Simulation summary

With r²SCAN, we obtain for Ir2BeSi (space group Fm-3m, cubic) a cell volume V (16 atoms) of 189.1 Å³ and a volume per atom of 11.82 Å³.
With r²SCAN, we obtain for Ni2MnGa (space group I4/mmm) a unit cell volume of 95.92 Å³, a number of atoms in the cell of 8 and a volume per atom of 11.99 Å³.
With optB86b-vdW, we obtain for Cs2SrCaBr6 (space group C2/m) a cell volume of 762.2 Å³ and a number of formula units Z of 2.
Calculations on rhodium triantimonide (space group Im-3, cubic) with r²SCAN yield a cell volume V of 807.4 Å³ and a number of formula units Z of 8.
With GGA-PBE, we obtain for In2Al2P3As (space group Cmm2) a cell volume of 385.9 Å³ and a number of formula units Z of 2.
With vdW-DF2, we obtain for Cs2PdF3Cl (space group Amm2, orthorhombic) a cell volume (14 atoms) of 382.6 Å³.
With r2SCAN+D3(BJ), we obtain for monoclinic indium monoselenide (space group C2/m, monoclinic) a volume of the unit cell of 214.9 Å³, a number of atoms in the cell of 8 and a volume per atom of 26.86 Å³.
Calculations on RuTi2NbN4 (space group R3m) with GGA-PBEsol yield a volume of the conventional unit cell (hexagonal axes) of 234.5 Å³ and a number of formula units Z of 3.
Calculations on Sn2Si2CGe3 (space group Cm, monoclinic) with PET-OMAD-S (machine-learned potential) yield a unit cell volume (16 atoms) of 340.5 Å³ and a volume per atom of 21.28 Å³.
With MS-B86bl, we obtain for ZrPtNiZn (space group I-4m2, tetragonal) a volume of the conventional unit cell (8 atoms) of 122.1 Å³ and a volume per atom of 15.26 Å³.
With r²SCAN, we obtain for Hf3MoC4 (space group Pm-3m, cubic) a cell volume (Z = 1) of 94.73 Å³ and a volume per atom of 11.84 Å³.
Calculations on Li4Ta3NbO12 (space group R3, rhombohedral) with r²SCAN yield a unit cell volume (hexagonal axes, 60 atoms) of 631.2 Å³.
With r²SCAN, we obtain for NiAs-type PtSn (space group P63/mmc, hexagonal) a unit cell volume of 81.43 Å³ and a number of formula units Z of 2.
With PET-OMAD-S (machine-learned potential), we obtain for gallium phosphide (space group R-3m, rhombohedral) a cell volume (hexagonal axes) of 241.3 Å³ and a number of atoms in the cell of 12.
Calculations on Pb3SeTe2 (space group P-3m1, trigonal) with rSCAN yield a cell volume V of 197.0 Å³ and a number of formula units Z of 1.
Calculations on Zn2SSe (space group P3m1) with PET-OMAD-S (machine-learned potential) yield a unit cell volume (12 atoms) of 249.1 Å³.